DFT results

With DFT-HSE06, we obtain for C16H38Cl2CuN6O8 (space group P-1) a size of the largest magnetic moment inside any copper atomic sphere of 0.66 μB.